Simulation summary

formula & symmetry & functional & result \\
\hline
PuRu2Si2 & I4/mmm & DFT (r2SCAN) & unit-cell volume 168.6 Å³; number of formula units Z 2 \\
TaNbCN & P3m1 & SevenNet-l3i5 (machine-learned potential) & unit-cell volume 45.52 Å³; number of atoms in the cell 4; volume per atom 11.38 Å³ \\
Co4PtPd2Ni3 & P4mm & DFT-PBEsol & unit-cell volume 118.7 Å³; number of formula units Z 1 \\
LuHg2 & P6/mmm & DFT (r2SCAN) & unit-cell volume (Z = 1) 68.34 Å³ \\
CrB-type NbB & Cmcm & optB88-vdW & unit-cell volume (Z = 4) 92.08 Å³ \\
Fr2TcF7 & C2/c & DFT (r2SCAN) & unit-cell volume (Z = 4) 776.4 Å³ \\
MoCu & P63/mmc & HISS & unit-cell volume 59.34 Å³; number of formula units Z 2 \\
HfZr4C4 & I4/m & DFT (r2SCAN) & unit-cell volume 260.5 Å³; number of formula units Z 2 \\
scheelite-type PbWO4 & I41/a & DFT (r2SCAN) & unit-cell volume (Z = 4) 361.4 Å³; volume per atom 15.06 Å³ \\
anatase HfO2 & - & DFT-PBEsol & unit-cell volume (12 atoms) 165.1 Å³ \\
Fe2O3 & R-3c & MACE-MPA-0 (machine-learned potential) & unit-cell volume (hexagonal axes) 327.3 Å³; number of formula units Z 6; volume per atom 10.91 Å³ \\
Ba3Ir2H12 & P-3m1 & DFT (r2SCAN) & unit-cell volume (Z = 1) 231.2 Å³; volume per atom 13.60 Å³ \\